Simulation summary

[DFT (r2SCAN)] orthorhombic V5W5Si6 (#38): elastic constant (C44) = 151 GPa, elastic constant (C55) = 130 GPa, elastic constant (C66) = 127 GPa